DFT results

Li2EuGeS4 (space group I-42m)
functional: rev-vdW-DF2
unit cell volume (Z = 2): 323.0 Å³
volume per atom: 20.19 Å³

CrGa4 (space group Immm)
functional: PET-OMat-S (machine-learned potential)
remark: not the ground state
unit cell volume: 182.3 Å³
number of atoms in the cell: 10